Calculated properties

* ScHfCuZn in P4mm: r2SCAN electrons per atom (filled shells, Zn 3d) 9.9, band centre from the Fermi level (filled shells, Zn 3d) -7.31 eV
* Ce4Sb3 in I-43d: r2SCAN+rVV10 electrons per atom (filled shells, Ce 5d) 2.1, band centre from the Fermi level (filled shells, Ce 5d) -2.25 eV, electrons per atom (filled shells, Ce 4f) 1.2, band centre from the Fermi level (filled shells, Ce 4f) -0.59 eV, electrons per atom (filled shells, Sb 5s) 1.5, band centre from the Fermi level (filled shells, Sb 5s) -9.37 eV
* ZnIn5 in P-6m2, #187: r2SCAN electrons per atom (filled shells, Zn 3d) 10, band centre from the Fermi level (filled shells, Zn 3d) -7.58 eV, electrons per atom (filled shells, In 5s) 1.3, band centre from the Fermi level (filled shells, In 5s) -4.55 eV, electrons per atom (filled shells, In 5p) 1.8, band centre from the Fermi level (filled shells, In 5p) -3.64 eV
* Cu2Mo(NH3)4(CN)8 in Fdd2: r2SCAN+rVV10 electrons per atom (filled shells, Cu 3d) 9.3, band centre from the valence band top (filled shells, Cu 3d) -2.79 eV, electrons per atom (filled shells, Mo 4d) 4.9, band centre from the valence band top (filled shells, Mo 4d) -4.08 eV, electrons per atom (filled shells, C 2p) 2.4, band centre from the valence band top (filled shells, C 2p) -4.35 eV